Calculated properties

The (011) surface of ZnB3O4(OH)3 in P21/c (ending in H (out of ZnH) over half a plane of H, O, Zn (out of ZnH) and BO2H) was studied in r2SCAN, where its E_CBM − ESS (lowest unoccupied surface state) equals 0.62 eV and its directionally averaged tensile surface stress equals -0.1 N/m.
Within r2SCAN+U, the (31-2) surface of NiMn4O8 in C2/m (top layer O, then O and Mn) is found to have an E_CBM − ESS (lowest unoccupied surface state) of 0.41 eV and a directionally averaged tensile surface stress of 2.4 N/m.
Within r2SCAN, the (103) surface of anti-Ruddlesden–Popper Ca4As2O in I4/mmm (ending in half a plane of Ca over As) is found to have an E_CBM − ESS (lowest unoccupied surface state) of 0.58 eV and a directionally averaged tensile surface stress of -0.2 N/m.
Within r2SCAN, the (001) surface of Y2Cu(SO4)2(TeO3)2 in P-1 (top layer Y, then O) is found to have an E_CBM − ESS (lowest unoccupied surface state) of 0.30 eV and a directionally averaged tensile surface stress of 0.8 N/m.